DFT results

crystal, symmetry, functional, result
HgCrNpO6, "C2/c, #15", r²SCAN+U, electric field gradient (EFG) Vzz at chromium nuclei -5.96 ×10²¹ V/m²; η of the EFG at Cr 0.32; Cr quadrupolar coupling constant CQ (absolute value) 21.6 MHz; position of the highest-frequency peak in the chromium NQR spectrum 11.0 MHz
SrRhAuGa2, P4/nmm, r²SCAN, electric field gradient (EFG) Vzz at strontium nuclei -0.10 ×10²¹ V/m²; η of the EFG at Sr 0.00; Sr quadrupolar coupling constant CQ (absolute value) 0.739 MHz; position of the highest-frequency peak in the strontium NQR spectrum 0.123 MHz; electric field gradient (EFG) Vzz at rhodium nuclei 7.08 ×10²¹ V/m²; η of the EFG at Rh 0.00
Ca8AgGa2, "C2/m, #12", r²SCAN, electric field gradient (EFG) Vzz at silver nuclei 4.89 ×10²¹ V/m²; η of the EFG at Ag 0.65; electric field gradient (EFG) Vzz at gallium nuclei -4.71 ×10²¹ V/m²; η of the EFG at Ga 0.54; Ga quadrupolar coupling constant CQ (absolute value) 19.5 MHz; position of the highest-frequency peak in the gallium NQR spectrum 10.2 MHz
Ti2Ni9Al, "P4/mmm, #123", r²SCAN, electric field gradient (EFG) Vzz at titanium nuclei 0.23 ×10²¹ V/m²; η of the EFG at Ti 0.00; Ti quadrupolar coupling constant CQ (absolute value) 1.37 MHz; position of the highest-frequency peak in the titanium NQR spectrum 0.293 MHz; electric field gradient (EFG) Vzz at aluminum nuclei -0.04 ×10²¹ V/m²; η of the EFG at Al 0.00
Ba2CuIn4Ga3, "P-4m2, #115", r²SCAN, electric field gradient (EFG) Vzz at barium nuclei -3.73 ×10²¹ V/m²; η of the EFG at Ba 0.77; Ba quadrupolar coupling constant CQ (absolute value) 21.3 MHz; position of the highest-frequency peak in the barium NQR spectrum 11.7 MHz; electric field gradient (EFG) Vzz at copper nuclei -2.09 ×10²¹ V/m²; η of the EFG at Cu 0.00
FrRbAg2Te2, "P-3m1, #164", r²SCAN+rVV10, electric field gradient (EFG) Vzz at francium nuclei -18.8 ×10²¹ V/m²; η of the EFG at Fr 0.00; electric field gradient (EFG) Vzz at rubidium nuclei -1.57 ×10²¹ V/m²; η of the EFG at Rb 0.00; Rb quadrupolar coupling constant CQ (absolute value) 5.07 MHz; position of the highest-frequency peak in the rubidium NQR spectrum 2.53 MHz
SrPdAl2, "Cmcm, #63", r²SCAN, electric field gradient (EFG) Vzz at strontium nuclei -6.56 ×10²¹ V/m²; η of the EFG at Sr 0.93; Sr quadrupolar coupling constant CQ (absolute value) 48.4 MHz; position of the highest-frequency peak in the strontium NQR spectrum 7.47 MHz; electric field gradient (EFG) Vzz at palladium nuclei 8.51 ×10²¹ V/m²; η of the EFG at Pd 0.24
C16H20INO2, "P-1, #2", r²SCAN+rVV10, electric field gradient (EFG) Vzz at nitrogen nuclei -3.33 ×10²¹ V/m²; η of the EFG at N 0.15; N quadrupolar coupling constant CQ (absolute value) 1.65 MHz; position of the highest-frequency peak in the nitrogen NQR spectrum 1.30 MHz; electric field gradient (EFG) Vzz at iodine nuclei 6.89 ×10²¹ V/m²; η of the EFG at I 0.60
TaPd2Pt8, "C2/m, #12", r²SCAN, electric field gradient (EFG) Vzz at tantalum nuclei -4.67 ×10²¹ V/m²; η of the EFG at Ta 0.22; Ta quadrupolar coupling constant CQ (absolute value) 358 MHz; position of the highest-frequency peak in the tantalum NQR spectrum 76.4 MHz; electric field gradient (EFG) Vzz at palladium nuclei 1.16 ×10²¹ V/m²
YAgP2Se6, "P-31c, #163", r²SCAN+rVV10, electric field gradient (EFG) Vzz at selenium nuclei 44.5 ×10²¹ V/m²; η of the EFG at Se 0.13
TlZnBe3F9, "P-6c2, #188", r²SCAN, electric field gradient (EFG) Vzz at thallium nuclei 7.14 ×10²¹ V/m²; η of the EFG at Tl 0.00; electric field gradient (EFG) Vzz at zinc nuclei -0.22 ×10²¹ V/m²; η of the EFG at Zn 0.00; Zn quadrupolar coupling constant CQ (absolute value) 0.639 MHz; position of the highest-frequency peak in the zinc NQR spectrum 0.192 MHz
Li3Hg2SbO6, "C2/m, #12", r²SCAN, electric field gradient (EFG) Vzz at antimony nuclei 3.32 ×10²¹ V/m²; η of the EFG at Sb 0.44; Sb quadrupolar coupling constant CQ (absolute value) 43.6 MHz; position of the highest-frequency peak in the antimony NQR spectrum 12.6 MHz